{"formula": "In2VBr4", "sg": "Pbam", "xc": "r²SCAN+U+rVV10", "abs(CQ) for V [MHz]": 1.16, "highest V NQR frequency [MHz]": 0.232}
{"formula": "L12 Pd₃Sn", "sg": "Pm-3m", "case": "(111) in-plane biaxial strain of +1.5%, no out-of-plane cell relaxation", "xc": "HSE06 hybrid DFT", "strain-induced change in total energy [meV/atom]": 8.356, "avg. in-plane stress (+ = tension) [GPa]": 5.228}
{"formula": "CdF₆Li₂Zn", "sg": "R3", "xc": "HSE06 hybrid DFT", "computed smallest valence-to-conduction band separation at the same k-point [eV]": 6.34, "computed electronic band gap Eg with SOC included [eV]": 6.32}
{"formula": "cubic HfO₂(110)/c-BN(110) interface", "xc": "r²SCAN+rVV10", "ideal work of separation (W_sep) [J m-2]": 2.61, "shortest interatomic distance across the interface [Å]": 1.53, "interfacial dipole [eV]": -2.49}
{"formula": "Fe₂PbRu₃Y₁₂(110)", "sg": "Immm", "xc": "r2SCAN meta-GGA", "surface formation energy [J m-2]": 1.17}
{"formula": "Cr₂Ir₃Os₃", "sg": "Pm", "case": "189Os Mössbauer resonance", "xc": "r2SCAN meta-GGA", "average Mössbauer isomer shift with respect to the iridium-189 source [mm/s]": -0.80}
{"formula": "Ir₄MgSn₃Sr₂", "sg": "P-4m2", "xc": "r2SCAN meta-GGA", "N(EF) [per eV per atom]": 0.38}
{"formula": "a-Hf₀.₄₁Al₀.₃₉Si₀.₂OxNy (N/(N+O) = 0.45)", "xc": "r2SCAN meta-GGA", "remark": "a learned potential made the glass", "low-frequency dielectric constant": 15.416}
{"formula": "MgN₂Ti", "sg": "Pnma", "xc": "r2SCAN meta-GGA", "remark": "without LO-TO splitting", "highest Γ-point phonon frequency [cm-1]": 756}
{"formula": "Ni₇P₄Sc₃", "sg": "C2/m", "xc": "r2SCAN meta-GGA", "stiffness coefficient c46 [GPa]": -6.6}
{"formula": "amorphous Zr47Al31Hf11Y11 oxynitride with 45% N", "xc": "r²SCAN+rVV10", "remark": "a learned potential made the glass; this method failed its lab check; its conductivities tend to be low", "thermal conductivity at 600 K from Allen-Feldman theory [W/m·K]": 1.10}
{"formula": "O₂₄Sr₇Tc₈", "sg": "P-4m2", "case": "double counting: following, bands: r2scan, kelvin: 600", "xc": "r²SCAN+DMFT at 600 K, paramagnetic", "PM-state E_gap (DMFT) [eV]": 0.0, "local magnetic moment at long times in dynamical mean-field theory [μ_B]": 1.91, "DMFT instantaneous local magnetic moment [μ_B]": 2.4}
{"formula": "As₂K₂Si", "sg": "Ibam", "case": "calculated at 600 K", "xc": "r²SCAN+rVV10", "upper cut-off frequency enclosing 50% of the integrated spectral thermal conductivity κ(ω) [cm-1]": 40, "upper cut-off frequency enclosing 90% of the integrated spectral thermal conductivity κ(ω) [cm-1]": 185}
{"formula": "Cu₂Ge₂Y(103)", "sg": "I4/mmm", "case": "terminated by Cu over Ge", "xc": "r2SCAN meta-GGA", "electron work function [eV]": 4.13}
{"formula": "Rb2PtCl6", "sg": "Fm-3m", "case": "Ni on Pt's site", "xc": "DD-RSH-CAM", "remark": "further charges may be stable", "(0/-) CTL above the VBM [eV]": 1.13, "(0/-) CTL below the CBM [eV]": 3.75, "(-/2-) CTL above the VBM [eV]": 2.95, "(-/2-) CTL below the CBM [eV]": 1.93}
{"formula": "parawollastonite (CaO₃Si)", "sg": "P2₁/c", "case": "Siᵢ", "xc": "r²SCAN with HSE06 band edges", "(4+/2+) CTL above the VBM [eV]": 2.54, "(4+/2+) CTL below the CBM [eV]": 4.17, "(2+/0) CTL above the VBM [eV]": 4.63, "(2+/0) CTL below the CBM [eV]": 2.07, "(0/-) CTL above the VBM [eV]": 4.91, "(0/-) CTL below the CBM [eV]": 1.80}